Computed values

Formula; Symmetry; Functional; Result
LuCo2B2; I4/mmm; r2SCAN; cell volume (10 atoms) 110.3 Å³
IrCrTa₂; P4/mmm, no. 123; r2SCAN; "volume of the unit cell 61.39 Å³; number of formula units Z 1; volume per atom 15.35 Å³"
MnSbSe₂Cl; C2/m, no. 12; r2SCAN; "cell volume 508.2 Å³; number of atoms in the cell 20"
RhRbGe; P4/nmm, no. 129; r2SCAN; "unit-cell volume 197.8 Å³; number of formula units Z 2"